{"compound": "orthorhombic BaKPS4", "space_group": "Pnma", "method": "r2SCAN+rVV10", "Ba NQCC (absolute value) [MHz]": 36.1, "highest nuclear quadrupole resonance frequency of barium [MHz]": 18.5, "V_zz(P) [×10²¹ V/m²]": 0.66, "EFG asymmetry (P)": 0.31}